First-principles data

| Crystal | Symmetry | Case | experimental value | Method | Remark | Calculated band gap E<sub>g</sub> [eV] |
|---|---|---|---|---|---|---|
| Re<sub>4</sub>W<sub>2</sub>Nb | I4mm | - | - | PBEsol | - | 0.00 |
| TiCoAl | I4mm | -0.5% uniaxial strain along [001] | - | PBEsol | - | 0.00 |
| ZnLa<sub>3</sub>N | P4/mmm | - | - | r²SCAN | - | 0.00 |
| NiTa<sub>2</sub>Si<sub>2</sub> | C2/m | - | - | r²SCAN | - | 0.00 |
| CrSrSeO<sub>6</sub> | C2 | - | - | GW (G₀W₀@r2SCAN) | - | 2.36 |
| V<sub>2</sub>CrTe<sub>4</sub> | C2/m | - | - | r²SCAN | - | 0.00 |
| Pd<sub>2</sub>Se<sub>3</sub> | Cmcm | two-dimensional crystal, 2-layer slab | - | HSEsol | - | 1.18 |
| FePt2Co | Pmmm | - | - | HISS | doubtful: the cell isn't fully relaxed | 0.00 |
| TlPdF4 | C2/c | - | - | HSE06 | - | 1.86 |
| Hg<sub>4</sub>CdMg<sub>2</sub>S<sub>7</sub> | R3m | +1.5% biaxial (0001) strain at constant perpendicular cell length | - | DSH | - | 1.37 |
| K2NiF4-type SnBa<sub>2</sub>O<sub>4</sub> | - | external pressure of 3 GPa | - | HSE06 | - | 4.63 |
| Al<sub>3</sub>AgZr<sub>12</sub> | P4/mmm | - | - | r²SCAN | - | 0.00 |
| half-Heusler GaLiSi | - | - | - | HSE06 | - | 0.59 |
| NiFeZrSi<sub>2</sub> | I-4m2 | - | - | HSE06 | - | 0.00 |
| Eu<sub>2</sub>TlS<sub>3</sub> | P-3m1 | - | - | r2SCAN+rVV10 | - | 0.00 |
| Y8C2BiPb3 | Amm2 | - | - | HSE12s | - | 0.00 |
| MgZnO2 | P3m1 | - | Mg0.5Zn0.5O (alloy): band gap = 4.5 eV (film) | evGW0 | - | 4.70 |
| MgCeGeH | P4/nmm | - | - | r²SCAN | - | 0.00 |
| ZnCdMgSe<sub>2</sub>S | C2 | - | - | r²SCAN | - | 2.07 |
| xenotime YbPO<sub>4</sub> | - | - | - | r2SCAN0 | - | 6.62 |
| Sn<sub>4</sub>Pt<sub>2</sub>CaSr | Amm2 | - | - | r²SCAN | - | 0.00 |
| CrNa<sub>2</sub>O<sub>4</sub> | Cmcm | - | - | HSE06 | - | 4.28 |
| NbW<sub>2</sub> | Cmcm | +2.4% biaxial strain parallel to (100) | - | MS2 | - | 0.00 |
| PtLaSi | I4<sub>1</sub>md | -1.5% biaxial (001) strain at constant perpendicular cell length | unstrained PtLaSi (tI12, I41md): band gap = 0 eV (a metal, no gap) | r2SCAN+SOC | - | 0.00 |